First-principles data

MgZn<sub>2</sub>Be<sub>3</sub>Se<sub>6</sub> (magnesium zinc beryllium selenide) in C222 by r²SCANh → unit cell volume (Z = 2) 485.8 Å³, volume per atom 20.24 Å³
Na<sub>3</sub>LiN<sub>12</sub> (sodium lithium nitride) in C2/m by r²SCAN → conventional cell volume (32 atoms) 414.2 Å³
LaScSb in I4/mmm by PBEsol → conventional cell volume 331.7 Å³, number of formula units Z 4
VF3 in Pm-3m by PBEsol → volume of the unit cell (4 atoms) 56.30 Å³, volume per atom 14.08 Å³